Task: estimate the r2SCAN meta-GGA result for La3GdO (space group Pm-3m).
Answer: bulk modulus 48 GPa

Q: What does r2SCAN meta-GGA give for Sr5Ga6O14 (space group Cmc2_1)?
A: The bulk modulus is 89 GPa.

Q: What does r2SCAN meta-GGA give for Hf2SnGeO8 (space group Cmmm) (on the lattice of Hf2TiGeO8)?
A: The bulk modulus is 272 GPa.

Task: estimate the r2SCAN meta-GGA result for Si13As9 (space group P2/m).
Answer: bulk modulus 24 GPa

Task: estimate the r²SCAN+U result for MgV2O5 (space group Cmcm).
Answer: bulk modulus 111 GPa

Q: What does r2SCAN meta-GGA give for Ti2Ni2Sn (space group P4/mbm)?
A: The bulk modulus is 157 GPa.

Task: estimate the r²SCAN+U result for WP2O7 (space group P2_1).
Answer: bulk modulus 69 GPa

Task: estimate the r2SCAN meta-GGA result for Hg5O4Br2 (space group Ibam).
Answer: bulk modulus 53 GPa

Task: estimate the r2SCAN meta-GGA result for V4Mn3Co (space group Im-3m).
Answer: bulk modulus 56 GPa

Task: estimate the SevenNet-l3i5 (machine-learned potential) result for Sc4Pd3AuAg4 (space group Imm2).
Answer: bulk modulus 106 GPa

Q: What does r2SCAN meta-GGA give for Sr13Ni2 (space group P-1)?
A: The bulk modulus is 14 GPa.

Q: What does r²SCAN+rVV10 give for C10H22O2 (space group P21/c)?
A: The bulk modulus is 14 GPa.

Task: estimate the r²SCAN+U result for Co2Fe3P6TeO24 (space group P1).
Answer: bulk modulus 117 GPa

Task: estimate the r2SCAN meta-GGA result for FeAs4 (space group C222_1).
Answer: bulk modulus 111 GPa

Task: estimate the r2SCAN meta-GGA result for Ca4GaP (space group P4/mmm).
Answer: bulk modulus 36 GPa

Q: What does r2SCAN meta-GGA give for antiperovskite Pr3AlC?
A: The bulk modulus is 64 GPa.

Task: estimate the r2SCAN meta-GGA result for ThNi2Ir3 (space group P6/mmm).
Answer: bulk modulus 240 GPa

Q: What does r²SCAN+rVV10 give for BaPtS6 (space group P-1)?
A: The bulk modulus is 24 GPa.

Q: What does r2SCAN meta-GGA give for Ca3LaAu2 (space group Pmc21)?
A: The bulk modulus is 34 GPa.

Q: What does r2SCAN meta-GGA give for RhCuZnGa (space group Pmmm)?
A: The bulk modulus is 168 GPa.

In the lab, Al5O6(BO3) (Cmc21) shows a bulk modulus of 148 GPa (ceramic, 99% dense).
Q: What does r2SCAN meta-GGA give for Al5O6(BO3) (space group Cmc21)?
A: The bulk modulus is 174 GPa.

Q: What does r2SCAN meta-GGA give for Mn14CoGe (space group Pm-3m)?
A: The bulk modulus is 84 GPa.

Q: What does r2SCAN meta-GGA give for CuZnV2O7 (space group C2)?
A: The bulk modulus is 67 GPa.

Task: estimate the r2SCAN meta-GGA result for Ba6Rh2Pd (space group P-31m).
Answer: bulk modulus 21 GPa